Simulation summary

Crystal  Symmetry  Theory  Result
rhombohedral GeMg₂O₆Sn  R3, rhombohedral  PET-OMat-S (machine-learned potential)  unit cell volume (hexagonal axes) 326.7 Å³; number of formula units Z 3
HfZrO4  P-4m2  MACE-MPA-0+D3(BJ) (machine-learned potential)  unit-cell volume 67.85 Å³; number of atoms in the cell 6; volume per atom 11.31 Å³
orthorhombic ordered Sn₀.₅Ge₀.₅O₂  Cmmm, orthorhombic  AM05  unit cell volume 133.4 Å³; number of atoms in the cell 12
triclinic Ag₂GaS₄Sc  P1, triclinic  PBEsol  unit cell volume 529.1 Å³; number of formula units Z 3
Cu3PS4  P-43m  HSE06  volume of the conventional unit cell 140.8 Å³; number of atoms in the cell 8
trigonal HfNi₂Te₂  P3̄m1, trigonal  r²SCAN+rVV10  cell volume V 107.7 Å³; number of atoms in the cell 5
orthorhombic AlO₄PbV  Cmce, orthorhombic  PBE+U  unit cell volume 724.1 Å³; number of atoms in the cell 56; volume per atom 12.93 Å³
triclinic C₂Li₂MgO₆  P1̄, triclinic  PBE0  unit-cell volume (11 atoms) 103.6 Å³